Computed values

formula	space group	functional	cell volume (hexagonal axes) [Å³]	number of formula units Z
rhombohedral Ba3Zn3SbAs2H3	No. 146	PET-OMAD-S (machine-learned potential)	751.1	3